First-principles data

CdPo in F4̄3m, No. 216; r2SCAN; mean free path above which phonons carry half of the heat at room temperature (Boltzmann transport, r²SCAN): 153.9 nm; Γ_4ph/Γ_total of heat-carrying phonons at room temperature (r2SCAN, BTE): 61.0 %